Q: What does r²SCAN give for TlAs2O6 (P-31m)?
A: The d<sub>NN</sub>(As–O) is 1.80 angstrom and the d<sub>NN</sub>(Tl–O) is 2.28 angstrom.

Q: What does r2SCAN+rVV10 give for trigonal TmCaCsBr<sub>6</sub> (P312)?
A: The d<sub>NN</sub>(Tm–Br) is 2.76 angstrom, the d<sub>NN</sub>(Ca–Br) is 2.88 angstrom and the d<sub>NN</sub>(Cs–Br) is 3.56 angstrom.

Q: What does r²SCAN give for Ag6HgF8 (R-3)?
A: The d<sub>NN</sub>(Ag–F) is 2.23 angstrom and the d<sub>NN</sub>(Hg–F) is 2.38 angstrom.

Task: estimate the r2SCAN+rVV10 result for RbTlAgI3 (P21/m).
Answer: d<sub>NN</sub>(Ag–I) 2.85 angstrom, d<sub>NN</sub>(Tl–I) 3.40 angstrom and d<sub>NN</sub>(Rb–I) 3.55 angstrom

Task: estimate the r²SCAN result for Pr2Rh3Ge5 (Ibam).
Answer: d<sub>NN</sub>(Rh–Ge) 2.43 angstrom and d<sub>NN</sub>(Pr–Ge) 3.02 angstrom

Task: estimate the r²SCAN result for tetragonal Al<sub>3</sub>MgSc<sub>12</sub> (P4/mmm).
Answer: d<sub>NN</sub>(Sc–Al) 3.12 angstrom, first-neighbor distance r(Sc–Sc) 3.12 angstrom and d<sub>NN</sub>(Sc–Mg) 3.16 angstrom

Task: estimate the r2SCAN+rVV10 result for monoclinic Pb<sub>3</sub>SBr<sub>4</sub> (P2<sub>1</sub>/m).
Answer: d<sub>NN</sub>(Pb–S) 2.68 angstrom and d<sub>NN</sub>(Pb–Br) 2.97 angstrom

Q: What does r2SCAN+rVV10 give for K3CePa3Se8 (R-3m)?
A: The d<sub>NN</sub>(Pa–Se) is 2.90 angstrom, the d<sub>NN</sub>(Ce–Se) is 2.97 angstrom and the d<sub>NN</sub>(K–Se) is 3.27 angstrom.

Task: estimate the r2SCAN+rVV10 result for monoclinic InCdNaCl<sub>4</sub> (P2<sub>1</sub>/m).
Answer: d<sub>NN</sub>(Cd–Cl) 2.46 angstrom, d<sub>NN</sub>(Na–Cl) 2.77 angstrom and d<sub>NN</sub>(In–Cl) 2.98 angstrom

Q: What does r²SCAN give for orthorhombic SnAg<sub>3</sub>Ba<sub>4</sub> (Pmm2)?
A: The first-neighbor distance r(Ag–Ag) is 2.90 angstrom, the d<sub>NN</sub>(Ag–Sn) is 2.94 angstrom, the d<sub>NN</sub>(Ba–Ag) is 3.46 angstrom and the d<sub>NN</sub>(Ba–Sn) is 3.52 angstrom.

Task: estimate the r²SCAN result for triclinic Sr<sub>2</sub>HIO<sub>6</sub> (P1).
Answer: d<sub>NN</sub>(H–O) 0.98 angstrom, d<sub>NN</sub>(I–O) 1.83 angstrom and d<sub>NN</sub>(Sr–O) 2.50 angstrom

Q: What does r²SCAN give for monoclinic ordered Ba<sub>0.3</sub>Sr<sub>0.4</sub>Ca<sub>0.3</sub> (Pm)?
A: The d<sub>NN</sub>(Sr–Ca) is 3.89 angstrom, the d<sub>NN</sub>(Ba–Sr) is 4.10 angstrom, the d<sub>NN</sub>(Ba–Ca) is 4.19 angstrom and the first-neighbor distance r(Ba–Ba) is 4.25 angstrom.